Simulation summary

| crystal | symmetry | case | method | remark | result |
|---|---|---|---|---|---|
| C7H14N4OS | P-1, #2 | - | r2SCAN+rVV10 | - | convex hull distance ΔE_hull 237 meV per atom; cohesive energy 4.26 eV atom⁻¹; calculated density 1.38 g/cm³ |
| AgHfO(AsO4) | C2/c, #15 | - | r²SCAN | - | main component V_zz of the EFG tensor at As -1.57 ×10²¹ V/m²; arsenic electric field gradient (EFG) asymmetry parameter 0.14; absolute value of the nuclear quadrupole coupling constant of arsenic 11.8 MHz; position of the highest-frequency peak in the arsenic NQR spectrum 5.93 MHz |
| PdTe | Imm2 | - | r²SCAN | - | Bader volume averaged over Pd sites 19.3 Å3; Bader volume averaged over Te sites 27.5 Å3 |
| TaNbPd4 | Cmmm, #65 | biaxially strained by +2% in the (001) plane | GGA-PBEsol | - | mean atomic volume 16.0 Å^3/atom |
| HfCo5 | F-43m, #216 | - | r²SCAN | - | logarithmic derivative of the magnetic moment with respect to volume 0.82; bulk modulus B 182 GPa |
| Hf6ZnSn2 | - | slab cut parallel to the (10-10) plane, thickness ≈ 13 Å, indices referred to the ordered cell | vdW-DF3-opt2 | doubtful: the average over energy may be far from the value at the Fermi level itself, and can even change the other way | density of states within about 0.2 eV of the Fermi energy 1.063 states/eV per atom |
| PbCd4Te5 | R3m | - | GGA-PBEsol | - | hole effective mass m_h* harmonically averaged over directions 0.556 m_e |
| Ti2Ta2Nb5 | P-1, #2 | - | r²SCAN | - | stiffness coefficient c44 35.5 GPa; stiffness coefficient c55 45.0 GPa; stiffness coefficient c66 39.9 GPa; stiffness coefficient c14 0.6 GPa; stiffness coefficient c15 3.8 GPa; stiffness coefficient c16 0.0 GPa |